First-principles data

formula & space group & system & functional & remark & result & lab value \\
\hline
Cs3NaU2S6 & C2/m & - & r2SCAN+rVV10 & - & nearest neighbours (U–S) 2.72 Å; nearest neighbours (Na–S) 2.93 Å; nearest neighbours (Cs–S) 3.37 Å & - \\
cubic NbC(100) deposited on orthorhombic BiCuS$_2$(001) & - & - & r2SCAN+rVV10 & - & shortest distance across 1.96 Å & - \\
KTm2Cu3Se5 & Cmcm & - & DFT-r2SCAN & - & volume 22.1 Å³ per atom & - \\
ZnSO$_4$·7H$_2$O & P2$_1$2$_1$2$_1$, #19 & - & r2SCAN+D3 & - & energy of formation -1.20 eV per atom & formation enthalpy = -3077 kJ/mol for ZnSO4(H2O)7 (orthorhombic) \\
Sr$_2$MgCrO$_6$ & I4/m, #87 & - & PBE0-1/3 & - & calculated band gap 2.80 eV & - \\
β-Ga2O3 & C2/m & In on Ga's site next to N on O's site & DFT-HSE06 & - & metastable transition level above valence band (+3/+2) 0.64 eV; metastable transition level below conduction band (+3/+2) 3.55 eV; metastable transition level above valence band (+2/+1) 0.35 eV; metastable transition level below conduction band (+2/+1) 3.83 eV & - \\
Sc$_2$Rh$_5$AlB$_2$ & P4/mbm, #127 & - & r2SCAN with spin–orbit coupling & The undoped crystal's own electrons and holes change the coefficient by 10 μV/K or more up to 10²¹ per cm³ at 300 K, up to 10²¹ at 600 K and up to 10²¹ at 900 K, and the second set's often at heavier doping and lower temperature too. Those values hang on the overlap, and on giving electrons and holes the same relaxation time. r2SCAN can close a real gap. HSE06 gives these bands no gap & undoped Seebeck coefficient (300 K) 26 μV/K; undoped Seebeck coefficient (600 K) 34 μV/K; undoped Seebeck coefficient (900 K) 28 μV/K & - \\
Ca2RhNbO6 & P21/c & (001) surface, ending in 2 O over RhNb, from the bulk band edges & DFT-r2SCAN & - & surface electron affinity 3.89 eV & - \\